{"formula": "ideal beta-cristobalite germanium dioxide", "xc": "LDA", "unit-cell volume (24 atoms) [Å³]": 502.2}
{"formula": "intermetallic Y2Au2Pb", "sg": "P4_2/mnm", "xc": "r²SCAN", "volume of the unit cell [Å³]": 478.3, "number of atoms in the cell": 20}
{"formula": "1T-ZrS2", "sg": "P-3m1", "xc": "r2SCAN+rVV10", "unit-cell volume [Å³]": 68.55, "number of atoms in the cell": 3}
{"formula": "LiLuCr2O8", "sg": "I-4", "xc": "r²SCAN", "cell volume V [Å³]": 268.3, "number of formula units Z": 2, "volume per atom [Å³]": 11.18}